{"compound": "CeGe₂Ni₂Th", "space_group": "No. 164", "method": "DFT-r2SCAN", "cell volume V [Å³]": 118.1, "number of formula units Z": 1}
{"compound": "CdZn3S4", "space_group": "P-43m", "method": "SevenNet-0 (machine-learned potential)", "cell volume [Å³]": 173.2, "number of formula units Z": 1, "volume per atom [Å³]": 21.64}
{"compound": "GePtSiTi₂", "space_group": "No. 87", "method": "DFT-PBEsol", "cell volume (40 atoms) [Å³]": 598.2}
{"compound": "In5O2", "space_group": "P-3m1", "method": "DFT-r2SCAN", "unit cell volume (7 atoms) [Å³]": 143.3}
{"compound": "Mg3In2Ga3", "space_group": "Immm", "method": "PET-OMAD-S (machine-learned potential)", "volume of the conventional unit cell (Z = 2) [Å³]": 325.5}
{"compound": "B20 PtAl", "space_group": "P213", "method": "DFT-PBE", "unit cell volume [Å³]": 118.5, "number of formula units Z": 4}
{"compound": "AuPSr", "space_group": "No. 194", "method": "DFT-r2SCAN", "unit cell volume (Z = 2) [Å³]": 139.0}
{"compound": "CuOSSc", "space_group": "No. 129", "method": "DFT-HSE06", "unit cell volume (Z = 2) [Å³]": 109.4, "volume per atom [Å³]": 13.68}
{"compound": "Ag₂Ni₇", "space_group": "No. 189", "method": "EAM (force field)", "unit-cell volume [Å³]": 116.2, "number of formula units Z": 1, "volume per atom [Å³]": 12.91}
{"compound": "body-centered cubic Ru", "method": "DFT-PBEsol", "unit cell volume [Å³]": 27.65, "number of atoms in the cell": 2}
{"compound": "Sn7C3Ge4", "space_group": "R3m", "method": "DFT-PBE", "unit-cell volume (hexagonal axes) [Å³]": 999.4, "number of atoms in the cell": 42, "volume per atom [Å³]": 23.80}
{"compound": "Ag₂CuHf", "space_group": "No. 129", "method": "DFT-r2SCAN", "cell volume V (Z = 2) [Å³]": 135.8}